DFT results

[EAM (force field)] Ni3Cu [Imm2]: unit-cell volume (8 atoms) = 90.35 Å³
[r2SCAN meta-GGA] Y2Ni3Ge3Si2 [C2, #5]: unit cell volume = 630.0 Å³, number of atoms in the cell = 40
[DFT-LDA] SnGe2ZnO4 [Pm, #6]: unit cell volume = 120.0 Å³, number of formula units Z = 1
[r2SCAN meta-GGA] BaCuO2 (barium cuprate) [Cmmm, #65]: unit cell volume = 120.5 Å³, number of atoms in the cell = 8
[MACE-MPA-0 (machine-learned potential)] BaSr3Sb4O14 [Amm2, #38]: volume of the conventional unit cell (44 atoms) = 661.2 Å³, volume per atom = 15.03 Å³
[r2SCAN meta-GGA] Ca13Ni2Zn2 [Immm, #71]: unit-cell volume = 1117 Å³, number of formula units Z = 2, volume per atom = 32.84 Å³
[rev-vdW-DF2] VIrSe4 [C2/m]: volume of the conventional unit cell = 242.0 Å³, number of atoms in the cell = 12
[PET-OMAD-S (machine-learned potential)] WMo2TaO8 [P2/m]: unit cell volume (Z = 1) = 133.1 Å³, volume per atom = 11.09 Å³
[r2SCAN meta-GGA] Mn2Ir5AlB2 [P4/mbm, #127]: cell volume V (20 atoms) = 253.4 Å³, volume per atom = 12.67 Å³
[GGA-PBEsol] SnTi2O6 [C2, #5]: unit cell volume = 337.5 Å³, number of atoms in the cell = 18
[r2SCAN meta-GGA] Hf3Al [P63/mmc]: unit cell volume (Z = 2) = 162.2 Å³, volume per atom = 20.27 Å³
[r2SCAN meta-GGA] Hf3CB2 [I4/mmm, #139]: cell volume V (12 atoms) = 161.6 Å³
[r2SCAN meta-GGA] GeSiO4 [Pmmm, #47]: cell volume V = 102.6 Å³, number of formula units Z = 2
[r²SCAN+rVV10] Ba2Al2Se5 [C2/c, #15]: volume of the unit cell = 1080 Å³, number of atoms in the cell = 36
[HSE06 hybrid DFT] potassium nitrate-III: unit cell volume (hexagonal axes, 15 atoms) = 241.5 Å³
[GGA-PBEsol] Ta2Nb3C5 [Immm, #71]: cell volume V = 219.7 Å³, number of formula units Z = 2